SrZnCl4 (space group I4_1/a, tetragonal) by r2SCAN+rVV10 => convex hull distance ΔE_hull 0.0 meV atom⁻¹, cohesive energy per atom 3.67 eV/atom, crystal density 3.28 g/cm^3
KEu2I5 (space group P2_1/c, monoclinic) by r2SCAN+rVV10 => convex hull distance ΔE_hull 0.0 meV atom⁻¹, cohesive energy per atom 3.45 eV/atom, crystal density 5.28 g/cm^3, formation energy with SOC -1.808 eV/atom